Calculated properties

HSE gives Pa₂CaBaO₇ (I-4m2) a theoretical energy gap of 5.05 eV.
r²SCAN+rVV10 predicts that Fm-3m Pb(111) on P63cm GdInO3(11-20) has a shortest interfacial contact distance of 2.34 Å and a dipole-induced potential shift at the interface of 0.239 eV.
r²SCAN gives SrGa₂P₄O₁₄ (P-1) a valence-band separation Ev1 − Ev2 of 0.00 eV.
r²SCAN and HSE06 predicts that AlNiNd₃S₇ (P6₃) has a maximum squared thickness-shear coupling factor of 7.8 %, a maximum e31,f of 0.72 C/m2 and a highest piezoelectric harvester figure of merit of 3.6 GPa.
GGA-PBEsol gives BiCaBaF (P4/nmm) (remark: doubtful) a directionally averaged hole effective mass (harmonic mean) of 0.678 m₀.
HSE gives Rh₆AlHf₂Sc₃ (Immm) an enthalpy of formation of -1.20 eV atom⁻¹.
r²SCAN gives a dilute Sr dopant in RhNiP (P4/nmm) (remark: it replaces Rh; with a chemical potential of -1.05 eV for the replaced atom) a dissolution energy from the elemental solute of 2.06 eV.
LDA gives Zn₂ScSb (I4/mmm) a DOS near EF (about ±0.2 eV) of 0.593 states/eV per atom and an average Fermi velocity of 5.741 10⁵ m/s.